Computed values

## BaZn4La (F-43m)
AM05 results
cell volume: 522.9 Å³
number of formula units Z: 4

## rock-salt NaCl (Fm-3m)
revTPSS results
unit-cell volume (Z = 4): 181.1 Å³

## Zr4HfN5 (R-3m)
DFT (LDA) results
unit cell volume (hexagonal axes): 346.5 Å³
number of formula units Z: 3

## Mg3S2Se (Immm)
DFT-r2SCAN results
volume of the unit cell: 222.7 Å³
number of atoms in the cell: 12
volume per atom: 18.56 Å³

## Bi2In2Se5 (P-3m1)
r²SCAN+rVV10 results
cell volume: 244.3 Å³
number of atoms in the cell: 9

## Sr3Au2Pb4 (C2/m)
DFT-PBEsol results
volume of the conventional unit cell (18 atoms): 533.0 Å³

## Na5LiS6 (Amm2)
WC results
conventional cell volume: 515.8 Å³
number of atoms in the cell: 24

## ZrMo2O7 (P-1)
r²SCAN+rVV10 results
volume of the unit cell (40 atoms): 479.6 Å³